Calculations on BaNb2O3(AsO4)2 in R-3m with DFT (r2SCAN) yield an E_hull of 9 meV per atom, an E_coh per atom of 5.58 eV per atom and a crystallographic density D_x of 4.33 g/cm³.
Calculations on Li2SeCl6 in R-3 with r2SCAN+rVV10 yield an E_hull of 15 meV per atom, an E_coh per atom of 2.76 eV per atom and a crystallographic density D_x of 2.61 g/cm³.
Calculations on Ca3LaBi3 in P213 with r2SCAN+rVV10 yield an E_hull of 0.0 meV per atom, an E_coh per atom of 3.79 eV per atom, a crystallographic density D_x of 6.47 g/cm³ and a ΔE_f with SOC of -1.125 eV per atom.
With r2SCAN+rVV10, we obtain for TlCeAlS4 in P21/m an E_hull of 82 meV per atom, an E_coh per atom of 4.65 eV per atom, a crystallographic density D_x of 4.82 g/cm³ and a ΔE_f with SOC of -1.381 eV per atom.
With r2SCAN+U, we obtain for SrMo2O2(P2O7)2 in P21/c an E_hull of 0.0 meV per atom and a crystallographic density D_x of 3.72 g/cm³.
Calculations on Sr2Ag2NpS5 in C2/m with DFT (r2SCAN) yield an E_hull of 0.0 meV per atom, an E_coh per atom of 4.46 eV per atom, a crystallographic density D_x of 5.52 g/cm³ and a ΔE_f with SOC of -1.605 eV per atom.
Calculations on cubic Mg3B7O13Br with DFT (r2SCAN) yield an E_hull of 0.0 meV per atom, an E_coh per atom of 6.31 eV per atom and a crystallographic density D_x of 3.29 g/cm³.
Calculations on ErCu3O2(SeO3)2Cl francisite with r2SCAN+U (remark: 4f levels left out) yield an E_hull of 0.0 meV per atom, a crystallographic density D_x of 5.49 g/cm³ and a net magnetic moment excluding 4f moments of 3 μB per formula unit.
Calculations on Tl2PbBeCl6 in R3 with r2SCAN+rVV10 yield an E_hull of 123 meV per atom, an E_coh per atom of 3.31 eV per atom, a crystallographic density D_x of 4.57 g/cm³ and a ΔE_f with SOC of -1.286 eV per atom.
Calculations on MgO in P42/mnm with DFT (r2SCAN) yield an E_hull of 140 meV per atom, an E_coh per atom of 5.11 eV per atom and a crystallographic density D_x of 2.71 g/cm³. In experiments on MgO (Fm-3m), the cohesive energy is 1000 kJ/mol. In experiments on MgO (periclase, Fm-3m), the density is 3.56 g/cm³ (synthetic).
Calculations on Ba2CuWO6 in I4/mmm with r2SCAN+U yield an E_hull of 4 meV per atom and a crystallographic density D_x of 7.61 g/cm³.
Calculations on CrIrCl6 in C2 with r2SCAN+U+rVV10 yield an E_hull of 5 meV per atom, a crystallographic density D_x of 4.30 g/cm³ and a ΔE_f with SOC of -1.057 eV per atom.
With r2SCAN+U, we obtain for cobalt(II) metavanadate (CoV2O6) in P21/c an E_hull of 32 meV per atom and a crystallographic density D_x of 4.60 g/cm³.
Calculations on LiLa4AlO8 in Cmmm with DFT (r2SCAN) yield an E_hull of 9 meV per atom, an E_coh per atom of 6.59 eV per atom and a crystallographic density D_x of 6.57 g/cm³.
Calculations on C15H20Cl2NRh in P21/m with r2SCAN+rVV10 yield an E_hull of 113 meV per atom, an E_coh per atom of 4.66 eV per atom and a crystallographic density D_x of 1.76 g/cm³.
Calculations on SrTeSe2 in Pm with r2SCAN+rVV10 yield an E_hull of 56 meV per atom, an E_coh per atom of 3.62 eV per atom, a crystallographic density D_x of 5.10 g/cm³ and a ΔE_f with SOC of -1.160 eV per atom.
Calculations on Y2SnF8 in C2/m with DFT (r2SCAN) yield an E_hull of 60 meV per atom, an E_coh per atom of 5.54 eV per atom, a crystallographic density D_x of 5.20 g/cm³ and a ΔE_f with SOC of -3.855 eV per atom.
With r2SCAN+rVV10, we obtain for C17H16AgClN2 in P-1 an E_hull of 200 meV per atom, an E_coh per atom of 4.96 eV per atom and a crystallographic density D_x of 1.77 g/cm³.
With r2SCAN+U+rVV10, we obtain for TlFeCl4 in P21/m an E_hull of 16 meV per atom, a crystallographic density D_x of 3.67 g/cm³ and a ΔE_f with SOC of -1.065 eV per atom.
With r2SCAN+rVV10, we obtain for ordered Hg0.5Cd0.5S in P3m1 an E_hull of 25 meV per atom, an E_coh per atom of 2.55 eV per atom, a crystallographic density D_x of 6.18 g/cm³ and a ΔE_f with SOC of -0.494 eV per atom.
Calculations on GaPSe2S2 in P1 with r2SCAN+rVV10 yield an E_hull of 2 meV per atom, an E_coh per atom of 3.45 eV per atom and a crystallographic density D_x of 3.73 g/cm³.
With r2SCAN+U, we obtain for Na3Fe3(PO4)4 in C2/c an E_hull of 0.0 meV per atom and a crystallographic density D_x of 3.08 g/cm³.
Calculations on PrBiO2Cl2 in P4mm with DFT (r2SCAN) (remark: 4f levels left out) yield an E_hull of 0.0 meV per atom, a crystallographic density D_x of 6.63 g/cm³ and a ΔE_f with SOC of -2.329 eV per atom.
With r2SCAN+rVV10, we obtain for stannous sulfide (SnS) in P212121 an E_hull of 24 meV per atom, an E_coh per atom of 3.77 eV per atom, a crystallographic density D_x of 4.94 g/cm³ and a ΔE_f with SOC of -0.488 eV per atom. In experiments on SnS (Pnma), the cohesive energy is 3.53 eV per atom (heats of formation) and the formation enthalpy is -100 kJ/mol (298 K). In experiments on SnS (herzenbergite, Pnma), the density is 5.22 g/cm³.
With DFT (r2SCAN), we obtain for LiCN in Pnma an E_hull of 308 meV per atom, an E_coh per atom of 4.99 eV per atom and a crystallographic density D_x of 1.05 g/cm³. As measured, it has a density of 1.0755 g/cm³ (orthorhombic).
With r2SCAN+rVV10, we obtain for Na2BiAsSe4 in P2/m an E_hull of 49 meV per atom, an E_coh per atom of 3.04 eV per atom, a crystallographic density D_x of 5.44 g/cm³ and a ΔE_f with SOC of -0.661 eV per atom.
Calculations on Rb2MnFeBr6 in C2/m with r2SCAN+U+rVV10 yield an E_hull of 24 meV per atom and a crystallographic density D_x of 4.33 g/cm³.
With DFT (r2SCAN), we obtain for Ag2TeO4 in C2/c an E_hull of 0.0 meV per atom, an E_coh per atom of 3.45 eV per atom, a crystallographic density D_x of 7.08 g/cm³ and a ΔE_f with SOC of -0.667 eV per atom.
With r2SCAN+rVV10, we obtain for K2InGa3I6 in C2/m an E_hull of 116 meV per atom, an E_coh per atom of 2.62 eV per atom, a crystallographic density D_x of 4.19 g/cm³ and a ΔE_f with SOC of -0.747 eV per atom.
With DFT (r2SCAN), we obtain for KCu2(SO4)2(OH)·H2O in Cm an E_hull of 0.0 meV per atom, an E_coh per atom of 4.12 eV per atom and a crystallographic density D_x of 3.42 g/cm³.
With r2SCAN+rVV10, we obtain for LiTl2SbS4 in I-4 an E_hull of 34 meV per atom, an E_coh per atom of 3.23 eV per atom, a crystallographic density D_x of 5.23 g/cm³ and a ΔE_f with SOC of -0.511 eV per atom.
With r2SCAN+rVV10, we obtain for AgGeO3 in Pmma an E_hull of 145 meV per atom, an E_coh per atom of 4.23 eV per atom and a crystallographic density D_x of 5.94 g/cm³.